formula & symmetry & method & result \\
\hline
Na$_{3}$Cu$_{2}$SbO$_{6}$ & C2/m & r2SCAN & calculated V(∂E$_{g}$^dir/∂V) 1.62 eV; logarithmic derivative of the magnetic moment with respect to volume 0.00; bulk modulus 86.7 GPa \\
magnesium germanium phosphide (MgGeP$_{2}$) & I$\bar{4}$2d & r2SCAN & calculated V(∂E$_{g}$^dir/∂V) 2.86 eV; bulk modulus 71.2 GPa \\
C$_{15}$H$_{13}$MnNO$_{5}$ & P$\bar{1}$ & r2SCAN+rVV10 & calculated V(∂E$_{g}$^dir/∂V) 2.08 eV; logarithmic derivative of the magnetic moment with respect to volume 0.06; bulk modulus 19.6 GPa \\
Cs$_{2}$Cd(SeO$_{3}$)$_{2}$ & R$\bar{3}$m & r2SCAN & calculated V(∂E$_{g}$^dir/∂V) -3.12 eV; bulk modulus 39.9 GPa \\
AuGaS2 & Cc & r2SCAN & calculated V(∂E$_{g}$^dir/∂V) 2.60 eV; bulk modulus 28.6 GPa \\